DFT results

With r2SCAN, we obtain for RbNaO (space group P4/nmm) a phonon cut-off frequency ν$_{max}$ of 402 cm⁻¹, a maximum ω$_{LO}$(Γ) of 402 cm⁻¹, a mean vibrational frequency of 183 cm⁻¹, a Debye temperature θ$_D$ from the average phonon frequency of 352 K, a widest phononic band gap of 0 cm⁻¹ and a zero-point energy (ZPE) of 34.1 meV/atom.